MgScTe2 (No. 164) / DFT (r2SCAN) / cell volume (4 atoms): 104.0 Å³
BaTa2O6 (P4/mmm) / DFT (PBEsol) / cell volume (9 atoms): 126.2 Å³
Ta4ReRu3 (No. 229) / DFT (PBE) / cell volume (Z = 2): 257.3 Å³
Co2FeGe (No. 123) / DFT (r2SCAN) / cell volume (Z = 1): 46.64 Å³
LiInGeS4 (No. 82) / PBEsol+D3 / cell volume: 313.5 Å³ / number of formula units Z: 2
moganite (SiO2) (C2/c) / rigid-ion Morse (force field) (remark: doubtful) / cell volume (Z = 12): 434.7 Å³
Sr2ZrSnO6 (C2/m) / SevenNet-0+D3(BJ) (machine-learned potential) / cell volume (20 atoms): 276.5 Å³
Co2GeTe5 (No. 62) / r²SCAN+rVV10 / cell volume (32 atoms): 787.8 Å³ / volume per atom: 24.62 Å³
Cd2SnO3 (P-3m1) / DFT (PBEsol) / cell volume (6 atoms): 84.18 Å³
Zr2VB4 (No. 71) / DFT (r2SCAN) / cell volume: 154.5 Å³ / number of atoms in the cell: 14 / volume per atom: 11.04 Å³
AuLi3 (No. 221) / HISS / cell volume: 63.87 Å³ / number of atoms in the cell: 4
InGa2Al2P5 (No. 119) / PET-OMAD-S (machine-learned potential) / cell volume: 425.0 Å³ / number of formula units Z: 2 / volume per atom: 21.25 Å³
TbTiTaN4 (No. 36) / DFT (r2SCAN) / cell volume: 320.3 Å³ / number of atoms in the cell: 28
Fe3Co4Be (No. 229) / DFT (PBE) / cell volume (Z = 2): 174.2 Å³
I3BrCl4 (Pm) / r²SCAN+D3(BJ) / cell volume (8 atoms): 288.1 Å³
MgAl2SnO6 (No. 146) / DFT (r2SCAN) / cell volume (hexagonal axes, Z = 3): 291.0 Å³
Ti3Co2Ni (No. 15) / DFT (r2SCAN) / cell volume (Z = 4): 317.6 Å³
Hf2GeSi3N8 (No. 6) / DFT (PBE) / cell volume: 179.7 Å³ / number of formula units Z: 1 / volume per atom: 12.84 Å³
Hf4CN3 (Pm-3m) / revPBE / cell volume (Z = 1): 96.96 Å³
Bi2Te3 (No. 166) / PBE+D3(BJ) / cell volume (hexagonal axes): 504.9 Å³ / number of atoms in the cell: 15
VHf2NbC4 (No. 65) / hybrid DFT (HSE06) / cell volume: 178.8 Å³ / number of atoms in the cell: 16 / volume per atom: 11.17 Å³
MgHf3Ti2Ni6 (No. 71) / DFT (PBEsol) / cell volume: 348.1 Å³ / number of atoms in the cell: 24
YScAlIn3Te6 (No. 1) / DFT (r2SCAN) / cell volume (24 atoms): 772.1 Å³
monoclinic La2Ti2O7 / DFT (r2SCAN) / cell volume: 560.1 Å³ / number of formula units Z: 4 / volume per atom: 12.73 Å³
alpha-GeTe (R3m) / DFT (PBE) / cell volume (hexagonal axes, Z = 3): 172.4 Å³
Ti3CoNi3Zn (No. 8) / MACE-MPA-0 (machine-learned potential) / cell volume: 210.1 Å³ / number of formula units Z: 2
HfNiGe (F-43m) / r²SCANh / cell volume (12 atoms): 196.0 Å³ / volume per atom: 16.33 Å³
ordered Cs0.2K0.6Na0.2H (No. 8) / DFT (r2SCAN) / cell volume (20 atoms): 461.0 Å³
Ba2FeTiO6 (No. 166) / r²SCAN+U / cell volume (hexagonal axes, Z = 6): 805.8 Å³
Sc2MoB4 (No. 44) / DFT (r2SCAN) / cell volume (Z = 2): 150.9 Å³ / volume per atom: 10.78 Å³
CdHgSSe (P3m1) / PET-OMAD-S+D3(BJ) (machine-learned potential) / cell volume (4 atoms): 103.5 Å³ / volume per atom: 25.87 Å³
Ru2AuAl3 (No. 123) / DFT (r2SCAN) / cell volume (6 atoms): 84.18 Å³